DFT results

Within r²SCAN, trigonal Ba3MgTa2O9 [P-3m1] is found to have a unit cell volume (15 atoms) of 205.5 Å³. hexagonal AlP2 [P6/mmm] was studied in PW91, where its cell volume equals 48.49 Å³, its number of formula units Z equals 1 and its volume per atom equals 16.16 Å³. rhombohedral Y2Ni3Rh [R-3m] was studied in r²SCAN, where its unit cell volume (hexagonal axes, 18 atoms) equals 282.6 Å³ and its volume per atom equals 15.70 Å³. Within r²SCAN, cubic NbLi [Pm-3m] is found to have a unit cell volume (2 atoms) of 30.46 Å³. TeO3 [Pnma] was studied in GGA-PBEsol, where its unit cell volume (16 atoms) equals 191.4 Å³. tetragonal CuAlS2 [P-4m2] was studied in GGA-PBEsol, where its unit cell volume equals 72.18 Å³ and its number of atoms in the cell equals 4. tetragonal Pr2Y3Pt2Bi [I-42m] was studied in r²SCAN, where its unit-cell volume (Z = 4) equals 884.5 Å³. monoclinic Rb2K2V4O11 [C2] was studied in r2SCAN+U, where its cell volume V (Z = 2) equals 626.2 Å³. cubic pyrochlore Y2Ge2O7 was studied in r²SCAN, where its unit cell volume equals 975.0 Å³, its number of atoms in the cell equals 88 and its volume per atom equals 11.08 Å³. Within HISS, Ag2InAlS2Se2 [P1] is found to have a unit-cell volume of 195.3 Å³ and a number of atoms in the cell of 8. Pu2C3-type La2C3 was studied in GGA-PBE, where its unit-cell volume equals 686.6 Å³ and its number of formula units Z equals 8. Within r2SCAN+SOC, PtCoO2 delafossite is found to have a unit-cell volume (hexagonal axes, Z = 3) of 122.8 Å³. Within r²SCAN, orthorhombic ordered ZrSn1.5Si0.5 [Pmma] is found to have a unit cell volume of 259.6 Å³ and a number of atoms in the cell of 12. PbYAgS2Se [Cmcm] was studied in r²SCAN, where its cell volume (Z = 4) equals 578.8 Å³. Within r2SCAN+rVV10, V2CP MAX phase [P63/mmc] is found to have a unit-cell volume (Z = 2) of 87.68 Å³. tetragonal HfZr3W4N4 [I4mm] was studied in r²SCAN, where its unit cell volume equals 322.9 Å³ and its number of atoms in the cell equals 24.